barium silver silicide (BaAgSi) (P6_3/mmc) was studied in DFT-PBEsol, where its unit cell volume (6 atoms) equals 161.2 Å³ and its volume per atom equals 26.87 Å³.